Computed values

Compound & Symmetry & Theory & Result \\
\hline
Rh3Au2In8 & Cmmm & r2SCAN & CIE L* 77; a* 4; b* value 2; C*$_{ab}$ 4 \\
VMo2S4 & C2/m & r2SCAN & heat of formation -0.98 eV/atom \\